formula, space group, case, functional, remark, result
tetragonal YScAs2, P4/mmm, -, DFT-r2SCAN, -, ⟨ε2^inter⟩ (800–2500 nm) 7.4
triclinic MgV4O10, P-1, -, r²SCAN+U, -, band-gap shift per unit pressure -1.2 meV/GPa; computed band gap volume deformation potential 0.08 eV; computed aV (lowest direct gap) 0.44 eV; slope of ln(magnetic moment) vs. ln(volume) 0.11; hydrostatic bulk modulus 69.4 GPa
hexagonal Sc2MnZn3, P6_3/mmc, -, DFT-r2SCAN, -, Vzz(Sc) 2.46 ×10²¹ V/m²; (Vxx − Vyy)/Vzz at the Sc site 0.00; modulus of the scandium nuclear quadrupole coupling e²Qq/h 13.1 MHz; highest zero-field quadrupole resonance frequency of the Sc nuclei 2.80 MHz; Vzz(Zn) -2.58 ×10²¹ V/m²; (Vxx − Vyy)/Vzz at the Zn site 0.55
tetragonal Ni5AuGa4, P4/mmm, -, DFT-r2SCAN, -, imaginary part of the interband dielectric function at 3 eV 6.8; imaginary part of the interband dielectric function at 5 eV 8.4
Fm-3m MgSe (100)/R-3m Ba2NF (10-14) interface, -, -, r²SCAN+rVV10, -, work of separation 0.987 J m-2; shortest interatomic distance across the interface 2.13 angstrom; dipole-induced potential shift at the interface 2.81 eV
monoclinic BaGeAs2O8, C2/m, -1.6% equibiaxial strain in (001), HSE12, -, computed minimum direct band gap 5.689 eV; median energy of optical transitions 13.04 eV
tetragonal La2Ti2O5S2, I4/mmm, -, DFT-r2SCAN, -, n-type DOS effective mass 2.1 m_0; conduction band effective density of states Nc at 300 K 7.6e+19 per cm³; energy separation between the two lowest conduction bands 0.03 eV; hole effective mass 0.75 m_0; mh* (DOS) 2.7 m_0; effective density of states for holes at T = 300 K 1.1e+20 per cm³
Zn (0001) deposited on rutile-structured RuO2 (100), -, -, r²SCAN+rVV10, this method failed its lab check, work of separation 1.43 J m-2; work of adhesion Wad (at most 2γ_metal) 1.15 J m-2; angle of contact 0 °